r2SCAN, intrinsic part, bands filled at 300 K predicts that ordered Mg0.75Cd0.25Po in I-42m has a spin Hall conductivity in r2SCAN of -12 ħ/e S/cm and a spin Hall conductivity in r2SCAN with the spin along its own flow of 0 ħ/e S/cm.